DFT results

| compound | space group | case | functional | electronic heat capacity coefficient γ [mJ/(mol K²)] |
|---|---|---|---|---|
| ZrNbC2 | R-3m | - | PBEsol+DMFT | 3.116 |
| CsCl-type ruthenium aluminide (RuAl) | - | uniaxial strain ∥ [001]: -3.6% | PBEsol+DMFT | 4.310 |
| ScTiPt | P6̄2m, hexagonal | - | PBEsol+DMFT | 4.947 |
| SrRu₂Ge₂ | I4/mmm, tetragonal | (101) surface plane, 7.9 Å thick | PBEsol+DMFT | 16.230 |